Simulation summary

Calculations on Mg14HgFeSi8O32 (P-1, No. 2) with r2SCAN+U (remark: the magnetic order is undecided) yield a total magnetic moment of 4.00 μB per formula unit.